{"compound": "LaAs3S6", "space_group": "P21/m", "method": "r2SCAN+rVV10", "electron effective mass [m_e]": 0.53}